Calculated properties

With HSE06+SOC, we obtain for monoclinic SbTeSe in C2/m an undoped thermopower at 300 K with ∇T along the direction of best electrical conduction of -230 μV/K, an undoped thermopower at 600 K with ∇T along the direction of best electrical conduction of -182 μV/K, an undoped thermopower at 900 K with ∇T along the direction of best electrical conduction of -183 μV/K, a thermoelectric power of the undoped crystal along its second-best conducting axis at 300 K of 322 μV/K, a thermoelectric power of the undoped crystal along its second-best conducting axis at 600 K of 191 μV/K and a thermoelectric power of the undoped crystal along its second-best conducting axis at 900 K of 164 μV/K.
Calculations on TeSe2 in C2 with r²SCAN+SOC (remark: The undoped crystal's own electrons and holes change the coefficient by 10 μV/K or more up to 10¹⁹ per cm³ at 900 K, and the second set's often at heavier doping and lower temperature too. Those values hang on the gap, and on giving electrons and holes the same relaxation time. r2SCAN usually makes a gap too narrow. HSE06 gives these bands a gap of 1.05 eV) yield an undoped thermopower at 600 K with ∇T along the direction of best electrical conduction of -56 μV/K, an undoped thermopower at 900 K with ∇T along the direction of best electrical conduction of 57 μV/K, a thermoelectric power of the undoped crystal along its second-best conducting axis at 600 K of -104 μV/K, a thermoelectric power of the undoped crystal along its second-best conducting axis at 900 K of -19 μV/K, a S (undoped, third-best conducting axis, 600 K) of -104 μV/K and a S (undoped, third-best conducting axis, 900 K) of -1 μV/K.
With r²SCAN+SOC, we obtain for Ba4Bi2O9 in P-1 (remark: The undoped crystal's own electrons and holes change the coefficient by 10 μV/K or more up to 10¹⁸ per cm³ at 900 K, and the second set's often at heavier doping and lower temperature too. Those values hang on the gap, and on giving electrons and holes the same relaxation time. r2SCAN usually makes a gap too narrow; The holes are so heavy that they may hop rather than move in bands, which the calculation assumes) an undoped thermopower at 900 K with ∇T along the direction of best electrical conduction of -810 μV/K, a thermoelectric power of the undoped crystal along its second-best conducting axis at 900 K of -738 μV/K and a S (undoped, third-best conducting axis, 900 K) of -546 μV/K.
With r²SCAN+SOC, we obtain for TlHoSe2 in R-3m a Seebeck coefficient at zero doping and T = 900 K of 377 μV/K.